formula & space group & case & functional & remark & result \\
\hline
P2 Pt7 Y1 & I4/mmm, No. 139 & - & DFT (r2SCAN) & - & PDOS(E$_F$) of yttrium 4d orbitals per eV per atom of Y 0.11; PDOS(E$_F$) of platinum 5d orbitals per eV per atom of Pt 0.29; PDOS(E$_F$) of phosphorus 3p orbitals per eV per atom of P 0.32 \\
BaHfIrAl & F-43m & - & PET-OMat-S (machine-learned potential) & - & lowest zone-center optical phonon frequency (negative if imaginary) 71.30 cm^-1 \\
Cs1 I3 V1 & P6$_3$/mmc, No. 194 & 300 K & r2SCAN+U+rVV10 & - & median v$_g$ of heat-carrying phonons along the direction of lowest κ 1.0 km s⁻¹; median lifetime of heat-carrying phonons along the direction of lowest thermal conductivity 6.2 ps \\
K1 Nb1 S4 & C2/c, No. 15 & - & r2SCAN+rVV10 & - & Nb NQCC (absolute value) 59.0 MHz; highest Nb NQR frequency 9.08 MHz \\
Cu2HfTe3 & C2/m & - & DFT (r2SCAN) & - & average Bader charge of Cu 0.12 e; average Bader charge of Hf 1.77 e; average Bader charge of Te -0.67 e \\
Ca1 Sb1 Zr1 & I4/mmm, No. 139 & - & r2SCAN+rVV10 & - & R at λ = 450 nm 35 %; R at λ = 550 nm 35 %; R at λ = 633 nm 36 %; R at λ = 650 nm 36 % \\
Al1 F6 Li1 Pd1 & P$\bar{3}$1c, No. 163 & 600 K & DFT (r2SCAN) & - & 50% quantile of the κ$_L$-weighted phonon frequency distribution 68 cm^-1; 90% quantile of the κ$_L$-weighted phonon frequency distribution 139 cm^-1 \\
Ba6 Nb4 O18 Sn1 & R$\bar{3}$m, No. 166 & La dopant on a Ba site (La$_{\mathrm{Ba}}$), direct coordinates 0 0 0.09, Wyckoff symbol 6c & r2SCAN with HSE06 band edges & further charges may be stable & E$_{ZPL}$ (hole capture, initial charge 0) 3.99 eV; reorganization energy for hole capture by the q = 0 defect 0.84 eV; average phonon energy for hole capture in charge state 0 79 meV; lower bound on the Huang–Rhys factor S for hole capture in charge state 0 10.5; classical barrier ΔE$_b$ for non-radiative hole capture in the 0 charge state 2.98 eV; peak photon energy emitted if hole capture by the 0 charge state is radiative 3.16 eV \\
O12 Sc4 Ti3 & R$\bar{3}$, No. 148 & - & DFT (r2SCAN) & - & total magnetic moment per atom 0.00 μB/atom \\
N6 Y5 Zr1(1 0 $\bar{1}$) & C2/m, No. 12 & - & DFT (r2SCAN) & - & E$_{surf}$ 1.21 J/m² \\
Al3 Ir2 Mn1 & P4/mmm, No. 123 & - & DFT (r2SCAN) & - & density of states at the Fermi energy including spin-orbit interaction 0.24 per eV per atom; cohesive energy E$_c$ including the spin-orbit interaction 5.23 eV atom⁻¹ \\
Ni1 P1 Sr1 & P$\bar{6}$m2, No. 187 & in the SrPtP lattice & HISS & doubtful & maximum site-projected spin moment 0.176 Bohr magnetons \\
Al2 In2 Rh1 Sr1 & Pmma, No. 51 & - & DFT (r2SCAN) & - & imaginary part of the interband dielectric function at 0.5 eV 41; imaginary part of the interband dielectric function at 0.75 eV 17; imaginary part of the interband dielectric function at 1 eV 11; imaginary part of the interband dielectric function at 1.25 eV 17; imaginary part of the interband dielectric function at 1.5 eV 21; imaginary part of the interband dielectric function at 2 eV 29 \\
La1 O6 Rh2 & P$\bar{3}$1m, No. 162 & (10$\bar{1}$0) in-plane biaxial strain of -1.2% & hybrid DFT (HSE06) & - & total magnetic moment per atom 0.33 μB/atom \\
As4 Cd1 Mg1 Sn2 & I$\bar{4}$, No. 82 & mobile holes (h⁺) & HSE06 with spin–orbit coupling & - & peak thermoelectric power factor per relaxation time at room temperature for a thermopower magnitude of 100 μV/K or more 6.6 ×10¹⁰ W/(m K² s); peak thermoelectric power factor per relaxation time at 600 K for a thermopower magnitude of 100 μV/K or more 26 ×10¹⁰ W/(m K² s) \\
Fe3As & P63/mmc & (21-30) surface & DFT (r2SCAN) & - & work function φ 4.33 eV \\
F3 Y1 & P6$_3$/mmc, No. 194 & - & DFT (r2SCAN) & has imaginary modes & most negative phonon frequency -142 cm^-1; phonon cutoff frequency 511 cm^-1; highest Γ-point LO phonon wavenumber 509 cm^-1 \\
Ti5Sn3 & P63/mcm & - & DFT (r2SCAN) & - & formation energy from the elements -0.39 eV atom⁻¹ \\
Ba2 Ca1 Cr2 O6 & I4/mmm, No. 139 & - & r2SCAN+U & - & electron effective mass in the ab plane 0.60 mₑ \\
Tb5Si3B & P63/mcm & - & DFT (r2SCAN) & - & real permittivity ε′ at 633 nm 3.2; imaginary part of the dielectric constant at a wavelength of 633 nm 15 \\
B1 Ba1 K1 O8 P2 & Cc, No. 9 & - & DFT (r2SCAN) & - & hole effective mass along the b axis 26 mₑ \\
Ga1 Hf1 V1 & P4/nmm, No. 129 & - & hybrid DFT (HSE06) & - & near-Fermi-level density of states (DOS, window half-width ≈ 0.2 eV) 0.623 states/eV per atom \\
amorphous 54.2Bi$_2$O$_3$–32.7Nb$_2$O$_5$–13.1TiO$_2$ (mol%) & - & - & r2SCAN+rVV10 & a learned potential made the glass; this method failed its lab check; its conductivities tend to be low & AF thermal conductivity at 600 K 0.698 W/(m K) \\
Ba1 C1 O3 & C2/m, No. 12 & - & DFT (r2SCAN) & - & average Bader charge of Ba 1.69 e; average Bader charge of C 2.33 e; average Bader charge of O -1.34 e \\